[a photovoltaic cell's simulation (drift-diffusion, with HSE06's gap and AMSET on r2SCAN's bands)] Ba5Bi2Te2S6 (space group #164): solar-to-electric conversion efficiency = 0 %